Compound & Space group & Functional & Wavelength of the reflectance dip [nm] & Reflectance at the dip [%] \\
\hline
orthorhombic CaLaAu$_2$ & #38 & r²SCAN & 420 & 33 \\
ZrAu2Zn & Fm-3m & r²SCAN & 580 & 44 \\